Simulation summary

HSE06 with spin–orbit coupling run on ordered Mg0.8Zn0.2O [C2/m, #12], holes in the valence band finished: Seebeck coefficient S at T = 600 K and doping concentration 1e+18 cm⁻³ = 791 μV K⁻¹, Seebeck coefficient S at T = 600 K and doping concentration 1e+19 cm⁻³ = 593 μV K⁻¹, Seebeck coefficient S at T = 600 K and doping concentration 1e+20 cm⁻³ = 396 μV K⁻¹, Seebeck coefficient S at T = 600 K and doping concentration 1e+21 cm⁻³ = 208 μV K⁻¹
r2SCAN with spin–orbit coupling run on C6H8NNaO5 [Ima2, #46] finished: valence-band spin splitting = 0.00 meV, spin-splitting energy ΔE (CB) = 0.00 meV
PBE+D3 run on millerite (NiS) (remark: D3 may have made this false) finished: heat of formation = -0.45 eV per atom; vs measured: formation enthalpy -82 kJ/mol, or -0.425 eV/atom (millerite, 298.15 K)
r2SCAN+rVV10 run on Sc2SiSe5 [Imm2] finished: calculated smallest direct gap = 1.21 eV
GGA-PBEsol run on calcium hafnium tin oxide (Ca3HfSnO7) [I4mm, #107] finished: volume = 13.6 Å³ per atom
r²SCAN run on Li4BeF6 [Cc] finished: energy above the ground-state hull = 46 meV/atom, atomisation energy per atom = 4.62 eV per atom, ρ = 2.29 g/cc
r²SCAN run on yttrium zirconium phosphide (Y5ZrP6) [C2/m, #12] finished: C46 = 20.9 GPa
r²SCAN run on palladium silver arsenide (Pd8AgAs2) [C2/m, #12] finished: shortest Pd–As bond length = 2.40 Å, shortest Pd–Ag bond length = 2.69 Å
TM run on TeSe3O [P1, #1], substitutional iodine on the selenium site (site 4 of 6), 1 in every 18 substituted (remark: doubtful: it includes the strain energy of another functional's geometry) finished: energy of substitution = 0.27 eV
r²SCAN run on CrFePd6 intermetallic [P4/mmm, #123] finished: heat of formation = -0.14 eV per atom
r2SCAN+rVV10 run on La8GeBi3Te4 [R-3m, #166] finished: perceptual lightness L* = 64, a* coordinate in CIELAB color space = -1, yellowness (b*) = -2, CIELAB chroma C* = 2
r2SCAN+U run on V2NiTe2O10 [P-1, #2], T = 300 K finished: frequency at 50% cumulative lattice thermal conductivity = 62 cm-1, frequency at 90% cumulative lattice thermal conductivity = 243 cm-1
r²SCAN run on silver palladium fluoride (Ag3PdF8) [R-3m, #166] finished: perceptual lightness L* = 50, a* coordinate in CIELAB color space = -9, yellowness (b*) = 9, CIELAB chroma C* = 13
GGA-PBEsol run on lanthanum nickel carbide (LaNiC2) [Amm2, #38] finished: heat of formation = -0.29 eV per atom
r²SCAN run on magnesium sulfide (MgS) [R3m, #160] finished: static relative permittivity = 6.3; vs measured: MgS (rock salt, Fm-3m): static permittivity 11
r²SCAN run on TiV2Al intermetallic [F-43m, #216] finished: volume = 15.2 Å³ per atom
GGA-PBEsol run on silver chromium oxide (Ag2CrO2) [P-3m1, #164], magnetic ordering: UUD finished: calculated energy gap = 0.00 eV
r²SCAN run on MoVO5F [P21, #4] finished: ρ = 3.98 g/cc, energy above the lowest-energy combination of other phases = 32 meV/atom, atomisation energy per atom = 5.50 eV per atom
r2SCAN+rVV10 run on NpHBr5 [C2/c, #15] finished: monolayer total magnetic moment = 3 μB per formula unit, out-of-plane distance between a layer's outermost nuclei = 4.06 Å, bulk interlayer spacing = 6.60 Å, minimum interlayer atom–atom distance = 3.74 Å
r2SCAN+rVV10 run on rubidium thallium strontium chloride (RbTlSrCl6) [P-31c, #163] finished: EFG Vzz (Rb) = 0.24 ×10²¹ V/m², EFG asymmetry (Rb) = 0.00, size of the Rb NMR quadrupolar coupling CQ = 0.762 MHz, highest nuclear quadrupole resonance frequency of rubidium = 0.381 MHz, EFG Vzz (Tl) = -0.71 ×10²¹ V/m², EFG asymmetry (Tl) = 0.00
r2SCAN+rVV10 run on Ca2RuGa [R3m] finished: volume = 27.7 Å³ per atom
r²SCAN run on Rb2ReO2F4 [Cmc21] finished: size of the O NMR quadrupolar coupling CQ = 1.09 MHz, highest nuclear quadrupole resonance frequency of oxygen = 0.300 MHz
phonons alone in r2SCAN, at 300 K run on Ti8C3N4 [C2/m], spin-orbit: if heavy finished: r2SCAN electron-phonon resistivity at room temperature, SOC-corrected where applicable = 21.31 μΩ cm, electron MFP at room temperature (r²SCAN, incl. SOC correction if any) = 8.5 nm
a learned potential run on amorphous Al47Si46La7 oxide finished: mass density = 2.790 g/cc, atomic density = 72.810 atoms/nm³, average cation coordination = 4.336
r²SCAN run on SrPd4As6 [C2/c] finished: n(Pd 4d) per atom summed over filled states = 9.1, barycentre of the filled part of the Pd 4d band referenced to the Fermi energy = -3.65 eV, n(As 4s) per atom summed over filled states = 1.7, barycentre of the filled part of the As 4s band referenced to the Fermi energy = -11.12 eV, n(As 4p) per atom summed over filled states = 3.5, barycentre of the filled part of the As 4p band referenced to the Fermi energy = -3.44 eV
r2SCAN+rVV10 run on LaMgBi2 intermetallic [P4/mmm, #123] finished: barycentre of the filled part of the Bi 6p band referenced to the Fermi energy = -2.63 eV
r²SCAN run on SrCa6Ag2 [C2/m] finished: energy above the ground-state hull = 17 meV/atom, atomisation energy per atom = 2.37 eV per atom, ρ = 2.74 g/cc
r²SCAN run on CuMgF6 [R-3] finished: heat of formation = -2.19 eV per atom
Stillinger-Weber (force field) run on Zn2SSe [P-4m2], at 1.5 GPa (remark: without LO-TO splitting) finished: highest phonon wavenumber at q = 0 (without LO–TO splitting) = 461 cm-1
r²SCAN run on Sc6WBi2 intermetallic [P-62m, #189] finished: EFG Vzz (W) = 27.8 ×10²¹ V/m², EFG asymmetry (W) = 0.00, EFG Vzz (Bi) = 2.31 ×10²¹ V/m², EFG asymmetry (Bi) = 0.00, size of the Bi NMR quadrupolar coupling CQ = 23.6 MHz, highest nuclear quadrupole resonance frequency of bismuth = 3.93 MHz
r²SCAN run on Nd2O2Se [P-3m1, #164], T = 300 K finished: median mean free path of heat carriers = 47 nm, median group velocity of heat-carrying phonons = 2.4 km s⁻¹, median relaxation time of heat-carrying phonons = 20 ps
r²SCAN run on yttrium zirconium indium nitride (Y2ZrInN) [P4/mmm, #123] finished: magnetic moment per atom = 0.00 μB/atom